{"compound": "Zr18.3Hf8.7Si6.3O66.7 glass", "method": "r2SCAN", "remark": "a learned potential made the glass", "εs": 16.862}
{"compound": "GaGeSe glass (atomic ratio Ga:Ge:Se = 30:15:55)", "method": "r2SCAN", "remark": "a learned potential made the glass", "εs": 12.8}
{"compound": "GeSeS glass (atomic ratio Ge:Se:S = 32:31:37)", "method": "r2SCAN", "remark": "a learned potential made the glass", "εs": 6.621}